Compound & Space group & System & Functional & Electronic specific heat coefficient [mJ/(mol K²)] \\
\hline
strontium cobalt nickel phosphide (SrCoNiP2) & No. 119 & - & PBEsol+DMFT & 11.105 \\
Hf2VSSe5 & No. 8 & - & PBEsol+DMFT & 27.621 \\
LiCaCoH6 & - & (110) film, about 9 Å thick, with Cl for the outermost H & PBEsol+DMFT & 5.967 \\
ordered Zr0.5Hf0.5Ru & No. 123 & - & PBEsol+DMFT & 1.198 \\
chromium silicide (CrSi) & No. 19 & - & PBEsol+DMFT & 9.310 \\
intermetallic MgYCo2Cu2 & No. 44 & - & PBEsol+DMFT & 40.914 \\
intermetallic NbMnRuGa & No. 216 & - & PBEsol+DMFT & 24.468 \\
niobium cobalt silicide (Nb2Co4Si3) & No. 164 & - & PBEsol+DMFT & 19.431 \\
TaNb2MoC4 & Cm & - & PBEsol+DMFT & 5.320 \\
MoAlB4 & P6/mmm & - & PBEsol+DMFT & 5.994 \\
intermetallic CrIr2 & No. 189 & - & PBEsol+DMFT & 7.851 \\
yttrium nickel selenide (Y5NiSe4) & No. 87 & (001) facet, slab thickness = 11.4 Å & PBEsol+DMFT & 23.23 \\
intermetallic WMoIrAl & No. 216 & - & PBEsol+DMFT & 2.492 \\
intermetallic Mn3Rh & No. 115 & - & PBEsol+DMFT & 53.88 \\
MoBrCl3 & No. 12 & - & PBEsol+DMFT & 14.975 \\
calcium niobium sulfide (CaNbS3) & No. 221 & - & PBEsol+DMFT & 3.905 \\
ordered Zr0.5Ti0.5AsSe & No. 12 & - & PBEsol+DMFT & 0.915 \\
tantalum zirconium titanium nitride (TaZr3Ti2N6) & No. 164 & - & PBEsol+DMFT & 10.15 \\
barium niobium titanium oxide (Ba3Nb2TiO9) & No. 164 & at p = 20 GPa & PBEsol+DMFT & 12.43 \\
intermetallic Ta2CrMn2Re & No. 12 & - & PBEsol+DMFT & 51.978 \\
intermetallic TiPt3Au2 & No. 65 & - & PBEsol+DMFT & 6.966 \\
magnesium nickel silicide (Mg2NiSi) & No. 194 & - & PBEsol+DMFT & 3.816 \\
intermetallic ScZrRuCo & No. 216 & - & PBEsol+DMFT & 5.652 \\
CrFe5Zn2 & I4/mmm & - & PBEsol+DMFT & 96.08 \\